{"formula": "trigonal Tc2ZnSr3O9", "sg": "P-3m1", "xc": "r2SCAN", "valence-band separation Ev1 − Ev2 within the VBM spin channel [eV]": 0.01}
{"formula": "ScMgGe", "sg": "Pnma", "xc": "r2SCAN", "atomic volume [Å³/atom]": 20}
{"formula": "orthorhombic ordered Cd0.4Zn0.6S0.4Se0.6", "sg": "Imm2", "case": "Sb incorporated on the Zn sublattice (next to 2 S and 2 Se), 1-in-9 replacement", "xc": "TASK", "net spin magnetic moment per cell [μB]": 1, "largest single-site spin moment (m_max) [μB]": 0.292}
{"formula": "triclinic Ir2Ni8W", "sg": "P-1", "xc": "r2SCAN", "ρλ along the worst axis [×10⁻¹⁶ Ω m²]": 19.7, "degree of spin polarization of the current [%]": -2}
{"formula": "Bi(0001) on top of Al2O3(01−12) (corundum type)", "xc": "r2SCAN+rVV10 with HSE06 band edges", "φBn [eV]": 4.40}
{"formula": "wurtzite AlAs", "case": "mobile electrons", "xc": "r2SCAN + SOC", "300 K Seebeck coefficient when doped to 1e+18 carriers per cubic centimeter [μV/K]": -591, "300 K Seebeck coefficient when doped to 1e+19 carriers per cubic centimeter [μV/K]": -393, "300 K Seebeck coefficient when doped to 1e+20 carriers per cubic centimeter [μV/K]": -204, "300 K Seebeck coefficient when doped to 1e+21 carriers per cubic centimeter [μV/K]": -60}
{"formula": "tetragonal CoYSi3", "sg": "I4mm", "xc": "r2SCAN", "density of states at the Fermi level [per eV per atom]": 0.28}
{"formula": "Sr2AgCuO4", "sg": "P4/mmm", "xc": "r2SCAN", "rms displacement of O along c at 298 K [Å]": 0.108, "O RMS displacement ⊥ c at 298 K [Å]": 0.082}
{"formula": "AgBi2S3Cl", "sg": "P21/m", "xc": "r2SCAN", "average on-site force constant of Ag [N/m]": 23, "average on-site force constant of Bi [N/m]": 98, "average on-site force constant of S [N/m]": 87, "average on-site force constant of Cl [N/m]": 38}
{"formula": "tetragonal CuNiCr2", "sg": "P4/mmm", "xc": "HSE06", "remark": "doubtful: it includes the strain energy of another functional's geometry", "E_f [eV atom⁻¹]": 0.3}
{"formula": "tetragonal ErSr3Mg8", "sg": "P-4m2", "xc": "PBEsol", "remark": "doubtful: the run may have ended in a false, metastable or unconverged electronic or spin state", "E_f [eV atom⁻¹]": -0.1}
{"formula": "rhombohedral SrNi2As2O8", "sg": "R-3", "case": "(0001) slab", "xc": "r2SCAN+U", "γ_surf [J/m2]": 0.5}
{"formula": "triclinic WMg2Pb2Ca2TeO12", "sg": "P1", "xc": "r2SCAN+rVV10", "total magnetic moment per atom [μB per atom]": 0.0}
{"formula": "triclinic Mo2Rb2O7", "sg": "P-1", "xc": "HSE06", "calculated Eg (direct) [eV]": 4.94, "calculated band gap in the presence of spin-orbit coupling [eV]": 4.93}
{"formula": "tetragonal SnAu4BaSb2", "sg": "P4/mmm", "xc": "r2SCAN+rVV10", "Ba 5p PDOS per atom integrated over occupied states": 6.0, "occupied Ba 5p band center relative to the Fermi level [eV]": -13.99, "Au 5d PDOS per atom integrated over occupied states": 9.7, "occupied Au 5d band center relative to the Fermi level [eV]": -4.73, "Sn 5s PDOS per atom integrated over occupied states": 1.7, "occupied Sn 5s band center relative to the Fermi level [eV]": -7.44}
{"formula": "Na2LaScTe4", "sg": "P2/m", "xc": "HSE06", "calculated Eg^dir [eV]": 1.722}